DFT results

Calculations on the LaAlO₃/BiAlO₃ interface (substrate: LSAT(001)) with a dielectric-dependent hybrid + spin-orbit coupling (remark: this method failed a lab check: barrier for electrons) yield a CBO (BiAlO₃ − LaAlO₃) of -2.045 eV.